First-principles data

Compound  Space group  Theory  Remark  Result
Zn₃WO₅  Pmc2₁  r²SCAN  -  unit cell volume 804.2 Å³; number of atoms in the cell 72
Pb₂CdWO₆  Pmn2₁  r2SCAN+rVV10  -  unit cell volume (Z = 2) 285.6 Å³
MoN (molybdenum mononitride)  C2/m  r2SCAN+D3(BJ)  -  unit cell volume (Z = 4) 91.98 Å³
Cu₂HgPbS₄  I4̄2m  WC  -  unit cell volume 353.8 Å³; number of formula units Z 2
Sc₃TaO₇  C222₁  r²SCAN  -  unit cell volume (Z = 4) 512.6 Å³
WMoO6  P4/nmm  GGA-PBE  -  unit cell volume 231.4 Å³; number of formula units Z 2
MgZnSe₂  Pmn2₁  r2SCAN+rVV10  -  unit cell volume 193.5 Å³; number of formula units Z 2
C₁₈H₁₀F₄N₂O₅Zn  P1̄  r2SCAN+rVV10  -  unit cell volume 807.2 Å³; number of atoms in the cell 80; volume per atom 10.09 Å³
CoCu4Al2  R-3m  EAM (force field)  doubtful: it relaxed to a cell whose proportions differ from the given one's by over 8%  unit cell volume (hexagonal axes) 274.9 Å³; number of formula units Z 3
Ba3Si6N4O9  P3  GGA-PBEsol  -  unit cell volume (22 atoms) 310.5 Å³; volume per atom 14.11 Å³
CaAlO₂  P1  r²SCAN  -  unit cell volume (Z = 19) 965.2 Å³
Sc₆MnTeSe  P6̄2m  MACE-MPA-0 (machine-learned potential)  -  unit cell volume 377.0 Å³; number of atoms in the cell 18
IrIn4  Fmmm  mBEEF  -  unit cell volume 483.6 Å³; number of atoms in the cell 20
MgNiZrO₄  P2₁/c  r2SCAN+U  -  unit cell volume (Z = 8) 611.0 Å³
LaAlCl₆  Fm3̄m  AM05  -  unit cell volume 1058 Å³; number of formula units Z 4; volume per atom 33.05 Å³
Co₂Si (dicobalt silicide)  P6₃/mmc  GGA-PBEsol  -  unit cell volume 61.88 Å³; number of atoms in the cell 6